## orthorhombic AlSr₃As₃ (space group Cmce, #64)
r2SCAN+rVV10 results
volume of the unit cell: 1593 Å³
number of atoms in the cell: 56

## cubic NbSnBaKO₆ (space group F4̄3m, #216)
MACE-MPA-0 (machine-learned potential) results
volume of the unit cell (40 atoms): 559.3 Å³